First-principles data

HSE06 gives Y on Ti's site next to a vacancy of O in anatase TiO2 (I41/amd) (remark: Y_Ti–v_O(+1) is lower with its parts further apart; shallow levels aren't counted) a lowest stable charge state q_min of 1 e.
HSE06 gives a substitutional Sn atom paired with a substitutional Al atom in diamond cubic elemental silicon (remark: shallow levels aren't counted) a lowest stable charge state q_min of -1 e.
HSE06 predicts that interstitial H paired with F replacing O in α-aluminum(III) oxide (R-3c, no. 167) (remark: shallow levels aren't counted) has a lowest stable charge state q_min of -2 e.
HSE06 predicts that Zr replacing In paired with C replacing O in bixbyite diindium trioxide (remark: shallow levels aren't counted) has a lowest stable charge state q_min of 0 e.
HSE06 predicts that a Si-site vacancy paired with Sb replacing Si in zinc blende Si0.5Ge0.5 (ordered arrangement of the alloy atoms) (remark: Sb_Si–v_Si(-2) can rearrange into a lower defect; Sb_Si–v_Si can rearrange into a lower defect; shallow levels aren't counted) has a lowest stable charge state q_min of -2 e.